DFT (r2SCAN) run on Y₂MgSn₂ in Immm finished: CIELAB lightness = 74, a* (CIELAB colour) = 1, b* = 3, C* value in CIELAB color space = 3
DFT (r2SCAN) run on Sc10In3Te3 in P-62m (remark: metallic, and in good metals electrons carry most of the heat) finished: ratio of bulk modulus to shear modulus = 1.56, longitudinal sound velocity = 5.07 km/s, shear-wave speed c_s = 2.98 km/s, mean acoustic wave velocity = 3.30 km/s, Debye temperature θ_D = 345 K, theoretical minimum κ_L = 0.76 W/(m·K)
r2SCAN with HSE06 band edges run on NaP in P212121, N on P's site, site 4a at 0.11 0.56 0.53 finished: emission linewidth at 300 K for hole capture by the -1 charge state = 0.49 eV
DFT (r2SCAN) run on Mg6Cu16Si7 in Fm-3m finished: energy below which phonons contribute half of the electrical resistivity at 77 K = 15 meV
DFT (r2SCAN) run on O3-NaScO₂ in R3̄m finished: convex hull distance ΔE_hull = 0.0 meV/atom, E_coh = 5.81 eV/atom, mass density = 3.56 g/cm3
DFT (PBEsol) run on Ag₂Cu₇Al₃ in Imm2 (remark: without LO-TO splitting) finished: highest Γ-point phonon frequency = 303 cm^-1
r2SCAN+U run on SrCaTiNbO₆ in F4̄3m finished: dip position in the reflection spectrum = 670 nm, reflectance at the dip = 0.0 %
DFT (r2SCAN) run on Ba₃AlF₉ in Pnma finished: mass density = 4.89 g/cm3, signed distance to the hull of all other phases (positive above) = 8 meV/atom, E_coh = 5.48 eV/atom
r2SCAN with HSE06 band edges run on BaAgScS₃ in Pnma finished: p-type doping limit above the VBM = -0.21 eV, E_C − E_F at the n-type dopability limit = 0.84 eV
r2SCAN+rVV10 run on Ba₂Sn in Pnma finished: heat of formation = -0.8 eV/atom
DFT-LDA run on Ag₃Cd₂BiO₆ in C2/m, (010) in-plane biaxial strain of -3%, no out-of-plane cell relaxation finished: calculated band gap = 0.0 eV
r2SCAN0 run on Ni₂SiO₄ spinel finished: shear modulus (isotropic average) = 120 GPa, isotropic Young's modulus = 307 GPa, Poisson coefficient ν in the isotropic approximation = 0.286, C11 = 400 GPa, C12 = 158 GPa, C13 = 158 GPa; vs experiment: shear modulus 106 GPa (spinel, single crystal, 298 K), C11 366 GPa (spinel, single crystal, 298 K), C12 155 GPa (spinel, single crystal, 298 K); Ni2SiO4 (olivine, Pnma): Poisson's ratio 0.29 (single crystal, 298 K, Hill average of single-crystal constants, Brillouin scattering)
r2SCAN+U run on LiVHP₂O₇ in P1̄ finished: convex hull distance ΔE_hull = 49 meV/atom, mass density = 3.08 g/cm3
DFT (r2SCAN) run on Mg₂Ru₅GaB₂ in Pmc2₁ finished: V/N = 13 Å³ per atom
DFT (r2SCAN) run on NaAuS₄O₁₄(101̄) in P2₁/c, terminated by half a layer of O over O, S, 2 O, half a layer of O, S, half a layer of O, O, O, NaAu, O, S, O, O, 2 O, half a layer of O and S, from the bulk band edges finished: surface ionization potential = 9.2 eV
DFT (r2SCAN) run on La₂Pd₄CuAs₃ in P4̄m2 finished: unscreened free-electron (Drude) plasma energy = 3.48 eV, lowest unscreened intraband plasma energy over electric-field directions = 1.99 eV, energy of the lowest-lying plasmon = 13.38 eV, percentage of solar radiation absorbed by an opaque slab = 49 %, daylight transmission at 10 nm thickness = 32 %, spectral width of the indefinite-permittivity range = 0.00 eV